Calculated properties

| Crystal | Symmetry | Functional | Formation energy [eV per atom] |
|---|---|---|---|
| Al1 In1 P1 Sb1 | No. 25 | PET-OMat-S (machine-learned potential) | -0.2 |